First-principles data

orthorhombic ZrNbO4F in P2221, No. 17 by DFT-r2SCAN => net moment 0.00 μB per formula unit
trigonal PbInNpBr6 in P-31c, No. 163 by r2SCAN+rVV10 => net moment 0.00 μB per formula unit